compound; symmetry; theory; result
SiGe7; P-43m; r²SCAN; "unit cell volume (8 atoms) 179.5 Å³; volume per atom 22.44 Å³"
MgSn2As2; R-3m; r²SCAN; "volume of the unit cell (hexagonal axes) 362.0 Å³; number of atoms in the cell 15; volume per atom 24.13 Å³"
hexagonal Ga2S3; P6_1; PBEsol; "unit cell volume (30 atoms) 648.1 Å³; volume per atom 21.60 Å³"
rock-salt SnTe; Fm-3m; r2SCAN+rVV10, at 300 K with vibrations; "unit cell volume 259.4 Å³; number of atoms in the cell 8; volume per atom 32.43 Å³"
rhombohedral NaNi3BiS2; R-3m; r2SCAN+rVV10; "unit-cell volume (hexagonal axes) 368.3 Å³; number of formula units Z 3"
tetragonal Gd2IrO5; P4_2/m; r²SCAN; "cell volume 446.4 Å³; number of atoms in the cell 32; volume per atom 13.95 Å³"
cubic Cs2CeF6; Fm-3m; PBEsol; "cell volume (Z = 4) 826.6 Å³; volume per atom 22.96 Å³"
tetragonal ScPt5As; P4/mmm; HSE06; "volume of the unit cell 112.4 Å³; number of atoms in the cell 7"
trigonal GeSi10C; P3m1; r²SCAN; volume of the unit cell (12 atoms) 224.8 Å³
hexagonal Ga3PAs2; P6_3mc; PET-MAD-S 1.6+D3(BJ) (machine-learned potential); cell volume (Z = 2) 259.1 Å³
orthorhombic Zr2I5Br; Amm2; r2SCAN+D3(BJ)-ATM; "unit cell volume 609.9 Å³; number of formula units Z 2"
monoclinic YZn16Hf7O32; C2/m; r2SCANh; "conventional cell volume 1437 Å³; number of atoms in the cell 112; volume per atom 12.83 Å³"
rhombohedral K7NaSn8O12; R32; HSE06; volume of the conventional unit cell (hexagonal axes, 84 atoms) 1775 Å³
orthorhombic Al3PAs2; Immm; PBEsol; "unit cell volume 208.6 Å³; number of atoms in the cell 12"
triclinic AgAlSnTeS3; P1; PBEsol; "volume of the unit cell 178.5 Å³; number of atoms in the cell 7; volume per atom 25.50 Å³"
Sr2ZrPbO6; C2/m; SevenNet-0 (machine-learned potential); unit cell volume (Z = 2) 297.3 Å³
rhombohedral Li2VNbO6; R-3; CHGNet 0.3.0 (machine-learned potential); "cell volume (hexagonal axes, Z = 3) 311.9 Å³; volume per atom 10.40 Å³"
alpha-Li6UO6; -; PET-MAD-S 1.6 (machine-learned potential); "conventional cell volume (hexagonal axes) 447.5 Å³; number of formula units Z 3"
trigonal HfSi4C5; P3m1; PET-MAD-S 1.6 (machine-learned potential); "unit cell volume 114.4 Å³; number of atoms in the cell 10"
AgCuS2; P21/c; PBEsol; unit-cell volume (Z = 2) 137.5 Å³
rhombohedral Tl3(TeO3)F; R3m; r²SCAN; "unit-cell volume (hexagonal axes) 510.5 Å³; number of atoms in the cell 24"
1T-NbS2; -; rVV10; unit-cell volume (3 atoms) 59.70 Å³
rhombohedral Y2TlGaO6; R3; PBEsol; "volume of the unit cell (hexagonal axes) 390.9 Å³; number of formula units Z 3; volume per atom 13.03 Å³"
monoclinic Ta3WN4; C2; r2SCAN+SOC; "cell volume V (16 atoms) 169.8 Å³; volume per atom 10.61 Å³"